Calculated properties

hexagonal ScZn₂Ge₃ in P6/mmm, #191 was studied in r²SCAN, where its volume of the conventional unit cell (12 atoms) equals 208.9 Å³.
tetragonal Ga₄NPAs₂ in P4̄2m, #111 was studied in PET-OMat-S (machine-learned potential), where its unit cell volume (8 atoms) equals 156.5 Å³.
hexagonal CdS was studied in r²SCAN, where its unit cell volume (Z = 2) equals 101.9 Å³.
Within r2SCAN+rVV10, monoclinic Tl₄TiO₄ in P2₁/c, #14 is found to have a volume of the unit cell (Z = 4) of 788.4 Å³.